{"compound": "Cu3Au-type Pt3In", "method": "PET-OMAD-S (machine-learned potential)", "unit cell volume (Z = 1) [Å³]": 63.59, "volume per atom [Å³]": 15.90}
{"compound": "NiAl2O4", "space_group": "Imma", "method": "r2SCAN+U", "unit cell volume (Z = 4) [Å³]": 264.9}
{"compound": "CaMn2Ge2", "space_group": "I4/mmm", "method": "PBEsol", "unit cell volume [Å³]": 167.9, "number of formula units Z": 2, "volume per atom [Å³]": 16.79}
{"compound": "PbGe9Si2", "space_group": "P3m1", "method": "r²SCAN", "unit cell volume (Z = 1) [Å³]": 283.2}
{"compound": "Sc2ZnSi", "space_group": "P4/mmm", "method": "PBE", "unit cell volume [Å³]": 72.93, "number of formula units Z": 1}
{"compound": "LiPdP", "space_group": "F-43m", "method": "vdW-DF-cx", "unit cell volume [Å³]": 179.9, "number of formula units Z": 4}
{"compound": "CeCoIn5", "space_group": "P4/mmm", "method": "r2SCAN+D4", "unit cell volume (Z = 1) [Å³]": 159.0}
{"compound": "LaCu3O4", "space_group": "Pm-3n", "method": "PBEsol", "unit cell volume [Å³]": 185.6, "number of atoms in the cell": 16}
{"compound": "SnGe2Se3", "space_group": "Cm", "method": "MACE-MPA-0 (machine-learned potential)", "unit cell volume [Å³]": 302.5, "number of formula units Z": 2, "volume per atom [Å³]": 25.21}
{"compound": "Ir3Ga", "space_group": "P63/mmc", "method": "PBE", "unit cell volume [Å³]": 116.8, "number of formula units Z": 2}
{"compound": "Ta4RhFe3", "space_group": "P4/mmm", "method": "CHGNet 0.3.0 (machine-learned potential)", "unit cell volume [Å³]": 118.6, "number of formula units Z": 1, "volume per atom [Å³]": 14.82}
{"compound": "Sr2C6(CO3)I2", "space_group": "Amm2", "method": "r2SCAN+rVV10", "unit cell volume (Z = 2) [Å³]": 501.2}
{"compound": "GeIBr2", "space_group": "C2/m", "method": "rev-vdW-DF2", "unit cell volume [Å³]": 604.5, "number of atoms in the cell": 16}
{"compound": "RhPtNiAl3", "space_group": "P3m1", "method": "PBEsol", "unit cell volume [Å³]": 78.92, "number of formula units Z": 1}
{"compound": "PtPd2NiSi4", "space_group": "Pm", "method": "PBEsol", "unit cell volume [Å³]": 111.9, "number of atoms in the cell": 8}
{"compound": "SiC", "space_group": "P-6m2", "method": "non-SCC DFTB (tight binding)", "unit cell volume (Z = 1) [Å³]": 23.26}
{"compound": "Cs2SiH2F4", "space_group": "C2/m", "method": "SevenNet-l3i5 (machine-learned potential)", "unit cell volume (Z = 2) [Å³]": 345.6}
{"compound": "ordered Mg0.2Cd0.8O", "space_group": "R3m", "method": "PBE", "unit cell volume (hexagonal axes, 30 atoms) [Å³]": 481.6}
{"compound": "zinc-blende GaAs", "space_group": "F-43m", "method": "rev-vdW-DF2", "unit cell volume [Å³]": 186.7, "number of formula units Z": 4}
{"compound": "Al3RuO6", "space_group": "R-3", "method": "r²SCAN", "unit cell volume (hexagonal axes, Z = 6) [Å³]": 543.0}
{"compound": "Ru2RhNiAl4", "space_group": "R-3m", "method": "PBEsol", "unit cell volume (hexagonal axes, 24 atoms) [Å³]": 308.3}
{"compound": "NaV4O8", "space_group": "Cm", "method": "r2SCAN+U", "unit cell volume [Å³]": 289.1, "number of formula units Z": 2, "volume per atom [Å³]": 11.12}
{"compound": "La2Rh4ZnIn5", "space_group": "Cmmm", "method": "r²SCAN", "unit cell volume [Å³]": 504.1, "number of atoms in the cell": 24, "volume per atom [Å³]": 21.00}
{"compound": "CaRuO4", "space_group": "I41/a", "method": "PBEsol", "unit cell volume (Z = 4) [Å³]": 304.2}